First-principles data

PET-OMat-S (machine-learned potential) gives CuAu-ordered InGaSb2 [P-4m2] a cell volume V (4 atoms) of 132.9 Å³ and a volume per atom of 33.23 Å³. PBE gives AuAg3Cl4 [No. 215] a volume of the unit cell of 220.7 Å³ and a number of formula units Z of 1. mBEEF predicts that NbTaSi3C5 [No. 156] has a unit cell volume of 117.8 Å³ and a number of formula units Z of 1. vdW-DF-cx gives HfRb2Cl2I4 [No. 12] a volume of the unit cell (18 atoms) of 666.8 Å³. PBEsol predicts that AlTlMg2Cl8 [No. 65] has a volume of the conventional unit cell of 618.0 Å³, a number of atoms in the cell of 24 and a volume per atom of 25.75 Å³. SevenNet-l3i5 (machine-learned potential) gives SnGa5Fe10 [No. 71] a cell volume V of 416.4 Å³ and a number of atoms in the cell of 32. r²SCAN+rVV10 gives WI4F2 [I4/m] a volume of the unit cell of 414.8 Å³, a number of formula units Z of 2 and a volume per atom of 29.63 Å³. PBEsol predicts that PtNa2H2 [No. 139] has a unit cell volume (Z = 2) of 140.3 Å³ and a volume per atom of 14.03 Å³. r²SCAN+rVV10 gives Zn4SnO5 [Pca21] a unit cell volume of 1056 Å³ and a number of formula units Z of 8. HSE06+D3 gives SnIn2Br6 [No. 146] a cell volume (hexagonal axes, 27 atoms) of 920.2 Å³. HSEsol+SOC predicts that ZrGe2 [Fddd] has a volume of the conventional unit cell (24 atoms) of 419.3 Å³ and a volume per atom of 17.47 Å³. PBEsol predicts that Ni9Ti2Zr [No. 166] has a unit cell volume (hexagonal axes, 36 atoms) of 422.2 Å³.